First-principles data

Within r²SCAN+rVV10, the (10-10) surface plane of CdHgTe2 (P3m1) (CdTe termination above HgTe, from the bulk band edges) is found to have a surface ionization potential (IP) of 5.2 eV.
K2Na2Te4Ti (C222) (-2% biaxial strain in the (100) plane) was studied in MACE-MPA-0+D3(BJ) (machine-learned potential), where its average volume per atom equals 36 Å^3/atom.
Within r²SCAN, B2TiW (Pmc21) is found to have a volumetric mass density of 10.26 g/cm^3, a formation energy ΔE_cp relative to the most competing phases of 18 meV/atom, an E_coh per atom of 7.07 eV per atom and a total density of states (TDOS) at E_F of 0.16 per eV per atom.
HfZr3O8 (P1) was studied in r²SCAN, where its average QTAIM charge of Hf equals 2.74 e, its average QTAIM charge of Zr equals 2.69 e and its average QTAIM charge of O equals -1.35 e.